DFT results

Au$_{4}$GaSnSb$_{2}$ in No. 139, (100) surface, slab thickness = 11.2 Å
functional: DFT-PBEsol
γ$_{surf}$: 0.5 J/m²

C14 TbMg$_{2}$, (10$\bar{1}$3) surface
functional: DFT-r2SCAN
γ$_{surf}$: 1.0 J/m²

NaCuZrTe$_{3}$ in No. 62, (100) surface, slab thickness = 14.7 Å
functional: MACE-MPA-0+D3(BJ) (machine-learned potential)
γ$_{surf}$: 0.4 J/m²

Ag$_{2}$HgSnS$_{3}$Te in No. 8, (010) surface, slab thickness = 8.2 Å
functional: DFT-HSE06
γ$_{surf}$: 0.2 J/m²

SiP in R3m, (11-20) surface
functional: r2SCAN+rVV10
γ$_{surf}$: 1.6 J/m²

Ag$_{2}$Al in No. 129, (001) surface, slab thickness = 12.0 Å
functional: PET-OMAD-S (machine-learned potential)
γ$_{surf}$: 1.2 J/m²

(0001) KNaTeO3 surface in #147
functional: DFT-r2SCAN
γ$_{surf}$: 0.2 J/m²

In$_{3}$GaN$_{4}$ in No. 31, (120) surface
functional: DFT-r2SCAN
γ$_{surf}$: 1.6 J/m²

Y4Pt3Ga in Pmm2, (110) surface
functional: DFT-r2SCAN
γ$_{surf}$: 1.2 J/m²

AuAg$_{4}$ in No. 87, (110) surface, slab thickness = 4.5 Å
functional: WC
remark: doubtful: it includes the strain energy of another functional's geometry
γ$_{surf}$: 1.3 J/m²

Cu$_{2}$NiCl$_{6}$ in No. 12, (100) surface
functional: r2SCAN+U
γ$_{surf}$: 0.1 J/m²

Nb$_{4}$AlSiC$_{2}$ in No. 187, (11$\bar{2}$0) surface, slab thickness = 6.3 Å
functional: DFT-HSE06
remark: doubtful: it includes the strain energy of another functional's geometry
γ$_{surf}$: 2.7 J/m²

Ca$_{3}$Mn$_{2}$O$_{6}$ in No. 139, (001) surface, O termination above Ca
functional: r2SCAN+U
γ$_{surf}$: 1.1 J/m²

(11-20) ErCu4Be surface in #187
functional: DFT-r2SCAN
γ$_{surf}$: 1.7 J/m²

Zr$_{3}$NbC$_{4}$ in No. 166, (01$\bar{1}$2) surface, a half layer of Zr termination above 2 C
functional: DFT-r2SCAN
γ$_{surf}$: 2.8 J/m²

ramanite-(Rb) (RbB$_{5}$O$_{6}$(OH)$_{4}$·2H$_{2}$O), (100) surface, H termination above O, O (out of O$_{2}$H), OH (out of O$_{2}$H), B, B and O
functional: r2SCAN+rVV10
γ$_{surf}$: 0.3 J/m²

SnTe in No. 160, (12$\bar{3}$2) surface
functional: r2SCAN+rVV10
γ$_{surf}$: 0.4 J/m²

KBaYB$_{6}$O$_{12}$ in No. 146, (0001) surface
functional: DFT-r2SCAN
γ$_{surf}$: 0.5 J/m²

LaIrC2 in P41, (112) surface
functional: DFT-r2SCAN
γ$_{surf}$: 1.2 J/m²

Mg$_{3}$Ni$_{20}$B$_{6}$ in No. 225, (110) surface, spin polarization neglected
functional: DFT-r2SCAN
γ$_{surf}$: 2.4 J/m²

Y$_{2}$Pd in No. 62, (100) surface, Y termination above Y and Pd
functional: DFT-r2SCAN
γ$_{surf}$: 1.2 J/m²

V$_{2}$SnC MAX phase in No. 194, (0001) surface
functional: DFT-r2SCAN
γ$_{surf}$: 1.5 J/m²

LiNpSb$_{2}$ in No. 129, (001) surface
functional: DFT-r2SCAN
γ$_{surf}$: 0.8 J/m²

ThZr2 in P6/mmm, (30-31) surface
functional: DFT-r2SCAN
remark: perhaps lowered by a distortion
γ$_{surf}$: 1.5 J/m²